First-principles data

At the HSE06 level, monoclinic Ti2Ag4SeSTe4 (space group Cm, #8) (remark: doubtful: the cell and its end members may not have kept one structure) shows an energy of mixing from Ag2TiSeTe2 and Ag2TiSTe2 in the Cmc21 structure of 21.19 meV/atom.